First-principles data

## CaPdSi (Pnma, orthorhombic)
r²SCAN results
field gradient Vzz (Ca): 1.12 ×10²¹ V/m²
field gradient's asymmetry (Ca): 0.39
quadrupole coupling size (Ca): 1.10 MHz
highest NQR line (Ca): 0.232 MHz
field gradient Vzz (Pd): 6.43 ×10²¹ V/m²
field gradient's asymmetry (Pd): 0.44

## H6IrRbSr (F-43m, cubic)
r²SCAN results
field gradient Vzz (Rb): 0.00 ×10²¹ V/m²
field gradient Vzz (Sr): 0.00 ×10²¹ V/m²
field gradient Vzz (Ir): 0.00 ×10²¹ V/m²
field gradient Vzz (H): 1.17 ×10²¹ V/m²
field gradient's asymmetry (H): 0.03
quadrupole coupling size (H): 0.081 MHz

## As3CuLa2Pd4 (P-4m2, tetragonal)
r²SCAN results
field gradient Vzz (La): -0.43 ×10²¹ V/m²
field gradient's asymmetry (La): 0.50
quadrupole coupling size (La): 2.16 MHz
highest NQR line (La): 0.452 MHz
field gradient Vzz (Cu): 3.38 ×10²¹ V/m²
field gradient's asymmetry (Cu): 0.00

## F3RbV (Pm-3m, cubic)
r2SCAN+U results
field gradient Vzz (Rb): 0.00 ×10²¹ V/m²
field gradient Vzz (V): 0.00 ×10²¹ V/m²
field gradient Vzz (F): 7.49 ×10²¹ V/m²
field gradient's asymmetry (F): 0.00

## C8H14CuN4O8 (P21/c, monoclinic)
r2SCAN+rVV10 results
field gradient Vzz (Cu): -15.9 ×10²¹ V/m²
field gradient's asymmetry (Cu): 0.23
quadrupole coupling size (Cu): 84.5 MHz
highest NQR line (Cu): 42.6 MHz

## In2La (Fd-3m, cubic)
r²SCAN results
field gradient Vzz (La): 0.00 ×10²¹ V/m²
field gradient Vzz (In): 9.62 ×10²¹ V/m²
field gradient's asymmetry (In): 0.00
quadrupole coupling size (In): 180 MHz
highest NQR line (In): 29.9 MHz

## K2TlInSe4 (I-4)
r2SCAN+rVV10 results
field gradient Vzz (Se): -23.9 ×10²¹ V/m²
field gradient's asymmetry (Se): 0.90

## Ba4GeBr3 (P2/c)
r2SCAN+rVV10 results
field gradient Vzz (Ge): 0.90 ×10²¹ V/m²
field gradient's asymmetry (Ge): 0.58
quadrupole coupling size (Ge): 4.26 MHz
highest NQR line (Ge): 0.691 MHz

## GeRbS4Y (P21/m, monoclinic)
r2SCAN+rVV10 results
field gradient Vzz (Ge): -2.55 ×10²¹ V/m²
field gradient's asymmetry (Ge): 0.80
quadrupole coupling size (Ge): 12.1 MHz
highest NQR line (Ge): 1.91 MHz

## BeO6V2 (C2/c, monoclinic)
r²SCAN results
field gradient Vzz (Be): 0.029 ×10²¹ V/m²
field gradient's asymmetry (Be): 0.59
quadrupole coupling size (Be): 0.037 MHz
highest NQR line (Be): 0.019 MHz
field gradient Vzz (V): -3.01 ×10²¹ V/m²
field gradient's asymmetry (V): 0.90

## AlSi2Tm2 (Immm, orthorhombic)
r²SCAN results
field gradient Vzz (Al): -1.69 ×10²¹ V/m²
field gradient's asymmetry (Al): 0.48
quadrupole coupling size (Al): 6.00 MHz
highest NQR line (Al): 1.73 MHz
field gradient Vzz (Si): 3.29 ×10²¹ V/m²
field gradient's asymmetry (Si): 0.79

## Br4INSc4 (C2/m, monoclinic)
r2SCAN+rVV10 results
field gradient Vzz (N): -2.05 ×10²¹ V/m²
field gradient's asymmetry (N): 0.02
quadrupole coupling size (N): 1.01 MHz
highest NQR line (N): 0.764 MHz
field gradient Vzz (I): 33.3 ×10²¹ V/m²
field gradient's asymmetry (I): 0.75

## I4KRb2Tl (P2/m, monoclinic)
r2SCAN+rVV10 results
field gradient Vzz (K): 0.23 ×10²¹ V/m²
field gradient's asymmetry (K): 0.09
quadrupole coupling size (K): 0.338 MHz
highest NQR line (K): 0.169 MHz
field gradient Vzz (Tl): 1.01 ×10²¹ V/m²
field gradient's asymmetry (Tl): 0.29

## In2Sc5Si (I4/mcm, tetragonal)
r²SCAN results
field gradient Vzz (In): 7.68 ×10²¹ V/m²
field gradient's asymmetry (In): 0.35
quadrupole coupling size (In): 143 MHz
highest NQR line (In): 23.6 MHz
field gradient Vzz (Si): 4.27 ×10²¹ V/m²
field gradient's asymmetry (Si): 0.00

## SrTiSi3O9 (P-6c2)
r²SCAN results
field gradient Vzz (Sr): 7.58 ×10²¹ V/m²
field gradient's asymmetry (Sr): 0.00
quadrupole coupling size (Sr): 55.9 MHz
highest NQR line (Sr): 9.32 MHz
field gradient Vzz (Ti): -0.088 ×10²¹ V/m²
field gradient's asymmetry (Ti): 0.00

## C6H10Br2Cl2CuN8 (P21/c, monoclinic)
r2SCAN+rVV10 results
field gradient Vzz (Cu): -8.04 ×10²¹ V/m²
field gradient's asymmetry (Cu): 0.20
quadrupole coupling size (Cu): 42.7 MHz
highest NQR line (Cu): 21.5 MHz
field gradient Vzz (Br): 26.7 ×10²¹ V/m²
field gradient's asymmetry (Br): 0.02